formula & symmetry & functional & result \\
\hline
Na$_{4}$CoH$_{6}$ & Im$\bar{3}$m, No. 229 & DFT-r2SCAN & cell volume V (Z = 2) 290.4 Å³ \\
LuCu$_{2}$Si$_{2}$ & I4/mmm, No. 139 & PET-OMAD-S (machine-learned potential) & cell volume V (10 atoms) 148.2 Å³; volume per atom 14.82 Å³ \\